* C$_{5}$H$_{9}$Br$_{4}$FeN$_{2}$ (P2$_{1}$, monoclinic): r2SCAN+rVV10 electron mass (at 2° from c) 14 m_e, electron mass (at 2° from the normal to the bc plane) 24 m_e
* CsSbClF$_{3}$ (I$\bar{4}$2m, tetragonal): DFT (r2SCAN) electron mass (in the ab plane) 0.92 m_e, electron mass (along c) 31 m_e
* CaHf(PO$_{4}$)$_{2}$ (Pnma, orthorhombic): DFT (r2SCAN) electron mass (along b) 3.2 m_e, electron mass (along a) 18 m_e, electron mass (along c) 25 m_e
* Na$_{2}$LuF$_{6}$ (P1, triclinic): DFT (r2SCAN) electron mass (at 21° from [1−10]) 8.6 m_e
* KNbO3 (P4mm): DFT (r2SCAN) electron mass (in the ab plane) 0.31 m_e, electron mass (along c) 15 m_e
* NdCrOS2 (C2/m): DFT (r2SCAN) electron mass (at 5° from the normal to the ab plane) 0.73 m_e, electron mass (along b) 2.8 m_e, electron mass (at 5° from a) 6.0 m_e
* Te2SeO7 (Pmn21): r2SCAN+rVV10 electron mass (along a) 0.86 m_e, electron mass (along c) 2.0 m_e, electron mass (along b) 2.0 m_e
* CrRuP (Pnma, orthorhombic): DFT (r2SCAN) electron mass (along a) 1.1 m_e, electron mass (along c) 1.7 m_e, electron mass (along b) 2.2 m_e
* C10H26Cl2N6NiO8 (P-1): r2SCAN+rVV10 electron mass (at 13° from [110]) 2.5 m_e, electron mass (at 10° from the normal to the ab plane) 4.1 m_e, electron mass (at 7° from [1−10]) 11 m_e
* TlCaMnBr$_{6}$ (P$\bar{3}$, trigonal): r2SCAN+U+rVV10 electron mass (in the ab plane) 5.0 m_e, electron mass (along c) 2.5 m_e
* MnSbO$_{4}$ (Cmmm, orthorhombic): r2SCAN+U electron mass (along c) 3.0 m_e, electron mass (along a) 25 m_e, electron mass (along b) 27 m_e
* Fr$_{3}$CoO$_{3}$ (P2$_{1}$/m, monoclinic): r2SCAN+U+rVV10 electron mass (at 13° from c) 6.7 m_e, electron mass (along b) 7.5 m_e, electron mass (at 13° from the normal to the bc plane) 9.9 m_e
* LaSi3N5 (P212121): DFT (r2SCAN) electron mass (along a) 2.5 m_e, electron mass (along b) 3.5 m_e, electron mass (along c) 8.2 m_e
* Ba$_{2}$HoPaSb$_{4}$ (P2/m, monoclinic): r2SCAN+rVV10 electron mass (at 3° from [101]) 0.29 m_e, electron mass (along b) 0.31 m_e, electron mass (at 6° from [10−1]) 1.3 m_e
* WSe6AtCl6 (P-1): r2SCAN+rVV10 electron mass (at 17° from a) 1.8 m_e, electron mass (at 17° from the normal to the ac plane) 3.2 m_e
* KCuZrCl$_{6}$ (P$\bar{3}$1c, trigonal): r2SCAN+rVV10 electron mass (in the ab plane) 6.3 m_e, electron mass (along c) 26 m_e
* ordered BiIn$_{0.5}$Ga$_{0.5}$O$_{3}$ (P2$_{1}$/c, monoclinic): DFT (r2SCAN) electron mass (at 4° from the normal to the bc plane) 0.74 m_e, electron mass (along b) 0.77 m_e, electron mass (at 4° from c) 1.1 m_e
* LiCuF$_{3}$ (Cc, monoclinic): DFT (r2SCAN) electron mass (at 12° from the normal to the bc plane) 10 m_e, electron mass (at 12° from c) 19 m_e, electron mass (along b) 24 m_e
* Ca$_{3}$CrN$_{4}$ (Pnma, orthorhombic): DFT (r2SCAN) electron mass (along a) 1.4 m_e, electron mass (along c) 2.0 m_e, electron mass (along b) 2.7 m_e
* Ca$_{8}$AuSb$_{5}$ (I$\bar{4}$, tetragonal): r2SCAN+rVV10 electron mass (in the ab plane) 1.3 m_e, electron mass (along c) 2.1 m_e
* α-Zn3P2 (P42/nmc): DFT (r2SCAN) electron mass (in the ab plane) 0.19 m_e, electron mass (along c) 0.26 m_e
* Cs$_{2}$AgAuBr$_{2}$Cl$_{4}$ (I4/mmm, tetragonal): r2SCAN+rVV10 electron mass (in the ab plane) 0.30 m_e
* Rb3KAu2H6 (P-3m1): DFT (r2SCAN) electron mass (in the ab plane) 1.0 m_e, electron mass (along c) 2.6 m_e
* Na$_{2}$NpSnS$_{4}$ (P2/m, monoclinic): DFT (r2SCAN) electron mass (along b) 2.8 m_e, electron mass (at 8° from c) 11 m_e